Calculated properties

With PET-OMat-S (machine-learned potential), we obtain for Pd2Co3Pt2Ni in I-4m2 an elastic constant C44 of 112.9 GPa, a Poisson's ratio (Hill average) of 0.270, a longitudinal speed of sound in a polycrystal of 4.620 km/s, a transverse speed of sound in a polycrystal of 2.593 km/s and an elastic Debye temperature of 362.5 K.